Simulation summary

At the DFT-r2SCAN level, CrNb2O3 (P4/mmm) shows a unit cell volume of 70.44 Å³, a number of formula units Z of 1 and a volume per atom of 11.74 Å³.
At the r²SCAN+rVV10 level, monoclinic F8HfPb (C2/m) shows a unit cell volume (Z = 2) of 269.4 Å³.
At the PET-OMat-S (machine-learned potential) level, rhombohedral GeMnO3 (R3c) shows a unit cell volume (hexagonal axes, Z = 6) of 311.3 Å³.
According to r²SCAN+rVV10, tetragonal CaCu2GeS4 (I-42m) has a unit cell volume (16 atoms) of 320.8 Å³.
At the rVV10 level, trigonal P2Pb2Te5 (P-3m1) shows a unit cell volume (9 atoms) of 275.6 Å³ and a volume per atom of 30.62 Å³.
At the PET-OMat-S (machine-learned potential) level, CoNiCu3Al5 (P4mm) shows a unit cell volume (10 atoms) of 126.3 Å³.
According to r²SCAN+U, cubic Ba2NiO6Rh (Fm-3m) has a unit cell volume (Z = 4) of 517.2 Å³.
At the DFT-PBEsol level, monoclinic BrCdClFK (Pm) shows a unit cell volume of 267.1 Å³ and a number of formula units Z of 2.
According to HSE12, trigonal F9MnTi2 (P-3m1) has a unit cell volume (Z = 1) of 184.6 Å³.
According to r²SCANh, orthorhombic HgO4S (Pmn2_1) has a unit cell volume of 152.9 Å³, a number of atoms in the cell of 12 and a volume per atom of 12.74 Å³.
At the DFT-PBE level, orthorhombic Ge2N4Sn (Imma) shows a unit cell volume (28 atoms) of 319.1 Å³ and a volume per atom of 11.40 Å³.
At the HSEsol level, tetragonal AlKS2 (I-42d) shows a unit cell volume of 392.5 Å³ and a number of formula units Z of 4.
At the DFT-r2SCAN level, KY2CuS4 (Cmcm) shows a unit cell volume of 727.4 Å³, a number of atoms in the cell of 32 and a volume per atom of 22.73 Å³.
At the OFR2 level, hexagonal C2HfSc (P6_3/mmc) shows a unit cell volume (8 atoms) of 99.99 Å³.
At the DFT-r2SCAN level, Li2AcBSeS3 (Cm) shows a unit cell volume of 315.1 Å³ and a number of formula units Z of 2.
According to r²SCAN+rVV10, monoclinic Bi2NbO8Ta (C2) has a unit cell volume of 312.2 Å³, a number of atoms in the cell of 24 and a volume per atom of 13.01 Å³.
At the DFT-PBEsol level, orthorhombic Si4TiV (F222) shows a unit cell volume (24 atoms) of 316.1 Å³ and a volume per atom of 13.17 Å³.
According to DFT (LDA), hcp Cu (P63/mmc) has a unit cell volume (2 atoms) of 21.98 Å³.
At the PBE+D3(BJ) level, ZrPtS4 (P2/m) shows a unit cell volume (6 atoms) of 117.8 Å³ and a volume per atom of 19.64 Å³.
At the DFT-r2SCAN level, trigonal C3Mo2NbW3 (P3m1) shows a unit cell volume of 114.6 Å³, a number of atoms in the cell of 9 and a volume per atom of 12.73 Å³.
At the r²SCAN+rVV10 level, SrCaNiGa (R3m) shows a unit cell volume (hexagonal axes) of 348.4 Å³ and a number of atoms in the cell of 12.
According to SevenNet-l3i5 (machine-learned potential), Au5Sn (P2/m) (remark: doubtful: it relaxed to a cell whose proportions differ from the given one's by over 8%) has a unit cell volume of 116.0 Å³ and a number of atoms in the cell of 6.
According to DFT-r2SCAN, monoclinic Al8Ni3Y3 (C2/m) has a unit cell volume of 482.7 Å³ and a number of formula units Z of 2.
According to PET-OMat-S (machine-learned potential), tetragonal Ag6CdGa (P4/mmm) has a unit cell volume (Z = 1) of 144.5 Å³ and a volume per atom of 18.06 Å³.